First-principles data

formula; space group; functional; result
NaCuZrTe₃; Pnma; r²SCAN; volume of the conventional unit cell (24 atoms) 667.0 Å³
α-sodium aluminum dioxide; -; r²SCAN; unit cell volume (hexagonal axes, 12 atoms) 112.2 Å³
Pb₅Ge₂Si₅; Pmm2; GGA-PBE; conventional cell volume (12 atoms) 351.4 Å³
Cu₂CdSnTe₄; I4̄2m; HSE; "unit cell volume 487.7 Å³; number of atoms in the cell 16; volume per atom 30.48 Å³"
AlB₇N₈; Pmm2; SevenNet-l3i5+D3(BJ) (machine-learned potential); "unit cell volume (Z = 1) 167.4 Å³; volume per atom 10.46 Å³"
MnP-type platinum monogermanide; Pnma; MACE-MPA-0 (machine-learned potential); cell volume (8 atoms) 134.2 Å³
Ti₃Cu₄; I4/mmm; GGA-PBEsol; volume of the unit cell (Z = 2) 188.3 Å³
Cs₂MnCl₄Br₂; I4/mmm; MACE-MPA-0 (machine-learned potential); unit cell volume (Z = 2) 629.2 Å³
ordered InP₀.₆₂₅As₀.₃₇₅; Pm; GFN1-xTB (tight binding); "unit cell volume 433.4 Å³; number of atoms in the cell 16; volume per atom 27.09 Å³"
Rh; Fm-3m; revTPSS; cell volume (4 atoms) 54.08 Å³
Sr₂PtAu₃; Pmm2; r²SCAN; volume of the conventional unit cell (Z = 1) 150.4 Å³
PbHg₂SnS₄; Pmmm; r²SCAN; cell volume V (Z = 1) 185.0 Å³
bixbyite In2O3; Ia-3; rVV10; "volume of the unit cell 1100 Å³; number of atoms in the cell 80"
ZnBe₃Se₄; I4̄2m; r2SCANh; cell volume (16 atoms) 294.7 Å³
InAl₃SbAs₃; Pm; MACE-MPA-0 (machine-learned potential); "unit cell volume 210.6 Å³; number of atoms in the cell 8"
silver(I) dicyanamide (AgC₂N₃); Pnma; GGA-PBEsol; unit cell volume (24 atoms) 363.4 Å³
Cr₃TeSe₂; Cmcm; r2SCAN+rVV10; "cell volume V 490.3 Å³; number of atoms in the cell 24"
CdZn₂S₃; Cc; r²SCAN; unit cell volume (Z = 4) 511.9 Å³
Ba₂Ni₂Ga₃; C2/m; r²SCAN; "conventional cell volume 304.4 Å³; number of atoms in the cell 14"
ordered PbS₀.₇₅Te₀.₂₅; C2/m; PET-OMAD-S (machine-learned potential); "unit cell volume 440.7 Å³; number of atoms in the cell 16"
Ra₃LaMn₂O₈; Amm2; r²SCAN; "volume of the conventional unit cell 431.8 Å³; number of atoms in the cell 28"
CaZn2Sb2; P-3m1; SevenNet-0 (machine-learned potential); "volume of the conventional unit cell 131.6 Å³; number of atoms in the cell 5"
C15 ZrMo₂; Fd3̄m; vdW-DF3-opt2; "unit cell volume 432.5 Å³; number of atoms in the cell 24; volume per atom 18.02 Å³"
Zr2TiI6; P21/m; r2SCAN+rVV10; conventional cell volume (Z = 2) 580.3 Å³
ScFe₂Sn; I4/mmm; r²SCAN; volume of the unit cell (Z = 2) 128.5 Å³
CoAu₂Cu; C2/m; GGA-PBEsol; volume of the conventional unit cell (8 atoms) 114.4 Å³
Ba₂AgAl₃Sn₄; P4̄m2; r²SCAN; volume of the unit cell (Z = 1) 272.0 Å³
Y4Ga2Al; R-3m; DFT-LDA; unit cell volume (hexagonal axes, Z = 3) 495.2 Å³
Lu6AgC2Bi; R-3m; r²SCAN; cell volume V (hexagonal axes, 60 atoms) 1283 Å³
AlB2-type chromium diboride; -; r²SCAN; "unit cell volume 23.46 Å³; number of formula units Z 1"
simple cubic elemental bismuth; -; GGA-PBEsol; cell volume (1 atom) 33.48 Å³
InAlGa₄PAs₅; Cm; GFN1-xTB (tight binding); "unit cell volume 565.3 Å³; number of formula units Z 2; volume per atom 23.55 Å³"